- As1 P4 Y1 in P21/m: DFT (r2SCAN) mean Bader charge (Y) 1.88 e, mean Bader charge (As) -0.38 e, mean Bader charge (P) -0.37 e
- Br11 K1 Mo2 in P-1: r2SCAN+U+rVV10 mean Bader charge (K) 0.87 e, mean Bader charge (Mo) 1.74 e, mean Bader charge (Br) -0.39 e
- Al3 Co1 Hf2 Ir2 Zr1 in Amm2: DFT (r2SCAN) mean Bader charge (Hf) 1.65 e, mean Bader charge (Zr) 1.61 e, mean Bader charge (Co) -3.01 e, mean Bader charge (Ir) -2.99 e, mean Bader charge (Al) 1.37 e
- Nb2 O8 Pa1 Rb1 in P-3m1: DFT (r2SCAN) mean Bader charge (Rb) 0.90 e, mean Bader charge (Pa) 3.08 e, mean Bader charge (Nb) 2.70 e, mean Bader charge (O) -1.17 e
- Cu1 Ga5 Y1 in P4/mmm: DFT (r2SCAN) mean Bader charge (Y) 1.51 e, mean Bader charge (Cu) -0.37 e, mean Bader charge (Ga) -0.23 e
- Co1 Ga8 Gd2 in P4/mmm: DFT (r2SCAN) mean Bader charge (Gd) 1.30 e, mean Bader charge (Co) -0.56 e, mean Bader charge (Ga) -0.26 e
- LaAc(AsO4)2 in I-4m2: DFT (r2SCAN) mean Bader charge (La) 2.30 e, mean Bader charge (Ac) 2.40 e, mean Bader charge (As) 2.83 e, mean Bader charge (O) -1.30 e
- Sc3PdGa3Ge2 in P-62m: DFT (r2SCAN) mean Bader charge (Sc) 1.51 e, mean Bader charge (Pd) -1.27 e, mean Bader charge (Ga) -0.10 e, mean Bader charge (Ge) -1.48 e